formula; symmetry; case; method; remark; Seebeck coefficient S at room temperature and doping concentration 1e+18 cm⁻³ [μV/K]; Seebeck coefficient S at room temperature and doping concentration 1e+19 cm⁻³ [μV/K]; Seebeck coefficient S at room temperature and doping concentration 1e+20 cm⁻³ [μV/K]; Seebeck coefficient S at room temperature and doping concentration 1e+21 cm⁻³ [μV/K]
CaGeO3 wollastonite; No. 2; hole-type charge carriers; r²SCAN with spin–orbit coupling; The holes are so heavy that they may hop rather than move in bands, which the calculation assumes; 732; 534; 335; 135
Bi2In4S9; No. 11; negative charge carriers (e⁻); HSE06 with spin–orbit coupling; -; -543; -346; -159; -6
SrSbF5; No. 57; negative charge carriers (e⁻); HSE06 with spin–orbit coupling; -; -484; -293; -144; -50
CaTa2O6; No. 12; negative charge carriers (e⁻); r²SCAN with spin–orbit coupling; -; -577; -380; -195; -98